formula & symmetry & functional & tuned percentage of short-range HF exchange [%] & spatial spread of the Wannier orbital on which the hybrid functional is tuned [Å²] \\
\hline
MgAl2GeO6 & R3 & an optimally tuned hybrid (PBE-based) & 31.6 & 0.86 \\
MgHgO2 & P6_3/mmc & an optimally tuned hybrid (PBE-based) & 25.9 & 0.93 \\
AgI & F-43m & an optimally tuned hybrid (PBE-based) & 34.9 & 5.88 \\
Li4Br3Cl & I-42m & an optimally tuned hybrid (PBE-based) & 53.3 & 1.68 \\
rhombohedral BiI3 & R-3 & an optimally tuned hybrid (PBE-based) & 35.7 & 2.29 \\
BZT (Ba3ZnTa2O9) & - & an optimally tuned hybrid (PBE-based) & 23.4 & 1.54 \\
TlBH4 & P4/nmm & an optimally tuned hybrid (PBE-based) & 39.4 & 1.17 \\
elpasolite Rb2NaAlF6 & Fm-3m & an optimally tuned hybrid (PBE-based) & 45.8 & 0.87 \\
Ca2ZrTiO6 & R3 & an optimally tuned hybrid (PBE-based) & 25.0 & 1.16 \\
ZnGeN2 & Pmc2_1 & an optimally tuned hybrid (PBE-based) & 21.6 & 1.39 \\
Na3Cu3P2 & P-3m1 & an optimally tuned hybrid (PBE-based) & 24.2 & 3.44 \\
BiSbSe2S & P3m1 & an optimally tuned hybrid (PBE-based) & 19.9 & 4.02 \\
Ba2YGaTe5 & Cmc21 & an optimally tuned hybrid (PBE-based) & 41.3 & 3.50 \\